{"compound": "Sc3Mn18Sn19", "space_group": "No. 12", "method": "DFT (r2SCAN)", "total magnetization per formula unit [Bohr magnetons]": 0.00}
{"compound": "Mn2CoAl", "space_group": "No. 99", "method": "SCAN", "total magnetization per formula unit [Bohr magnetons]": 7.73}
{"compound": "CsRb3Gd4Se8", "space_group": "R-3m", "method": "hybrid DFT (HSE06)", "remark": "another spin order may be lower", "total magnetization per formula unit [Bohr magnetons]": 28.0}
{"compound": "NaZnP", "space_group": "P4/nmm", "method": "LAK", "total magnetization per formula unit [Bohr magnetons]": 0.00}
{"compound": "HfZrN2", "space_group": "No. 123", "method": "DFT (r2SCAN)", "total magnetization per formula unit [Bohr magnetons]": 0.00}
{"compound": "La2MnSb4", "space_group": "No. 115", "method": "r²SCAN+rVV10", "total magnetization per formula unit [Bohr magnetons]": 4.52}
{"compound": "LiGa2AsTe2", "space_group": "No. 119", "method": "r²SCAN+rVV10", "total magnetization per formula unit [Bohr magnetons]": 0.00}
{"compound": "HoAgO2", "space_group": "No. 194", "method": "DFT (r2SCAN)", "remark": "4f moments left out", "total magnetization per formula unit [Bohr magnetons]": 0.00}
{"compound": "Ce4MnBr5", "space_group": "C2/m", "method": "r²SCAN+rVV10", "total magnetization per formula unit [Bohr magnetons]": 0.00}
{"compound": "Ca4TiO5", "space_group": "No. 148", "method": "r²SCAN+U", "total magnetization per formula unit [Bohr magnetons]": 0.00}
{"compound": "BaCa2MgSi2O8", "space_group": "No. 147", "method": "hybrid DFT (HSE06)", "total magnetization per formula unit [Bohr magnetons]": 0.00}
{"compound": "Mn9Ge", "space_group": "No. 83", "method": "DFT (r2SCAN)", "remark": "the magnetic order is undecided", "total magnetization per formula unit [Bohr magnetons]": 3.61}
{"compound": "Mg3Rh3Sn", "space_group": "No. 160", "method": "DFT (r2SCAN)", "total magnetization per formula unit [Bohr magnetons]": 0.00}
{"compound": "ReCoIr4", "space_group": "No. 38", "method": "DFT (r2SCAN)", "total magnetization per formula unit [Bohr magnetons]": 0.00}
{"compound": "Bi3SiS6", "space_group": "No. 36", "method": "r²SCAN+rVV10", "total magnetization per formula unit [Bohr magnetons]": 0.00}
{"compound": "NpO", "space_group": "Fm-3m", "method": "DFT (r2SCAN)", "remark": "other calculations of this phase find no net moment", "total magnetization per formula unit [Bohr magnetons]": 3.70}